* Ta2MnVPt4 (Cmmm): hybrid DFT (HSE06) unit cell volume 245.3 Å³, number of atoms in the cell 16, volume per atom 15.33 Å³
* LiCu2AgZrSe4 (P-42m): hybrid DFT (HSE06) unit-cell volume 212.0 Å³, number of atoms in the cell 9
* In2MgN4Si (Pc, monoclinic): DFT (r2SCAN) volume of the conventional unit cell (16 atoms) 206.1 Å³
* Ba3Sr2Ca3 (Immm): DFT (r2SCAN) conventional cell volume 881.3 Å³, number of formula units Z 2
* CuIn (P4/mmm, tetragonal): DFT (r2SCAN) unit-cell volume (Z = 1) 33.98 Å³, volume per atom 16.99 Å³
* AlCMo2 (R-3m, rhombohedral): DFT (r2SCAN) unit cell volume (hexagonal axes, 12 atoms) 160.3 Å³
* cotunnite-type zirconium(IV) oxide (Pnma, orthorhombic): r2SCAN+rVV10 unit cell volume 120.4 Å³, number of atoms in the cell 12
* GeNSr (P4/nmm, tetragonal): DFT (r2SCAN) unit cell volume 111.6 Å³, number of formula units Z 2, volume per atom 18.60 Å³
* InLaO4Pd (I4mm, tetragonal): MACE-MPA-0 (machine-learned potential) conventional cell volume 192.3 Å³, number of atoms in the cell 14, volume per atom 13.74 Å³
* Co4InMn2Zn (P4/mmm, tetragonal): DFT (LDA) unit cell volume (Z = 1) 91.62 Å³
* Bi2CaSe4 (Imma, orthorhombic): DFT (r2SCAN) volume of the conventional unit cell 833.0 Å³, number of atoms in the cell 28
* O6Sr2W (P2_1/c, monoclinic): r2SCAN+rVV10 cell volume 568.4 Å³, number of atoms in the cell 36, volume per atom 15.79 Å³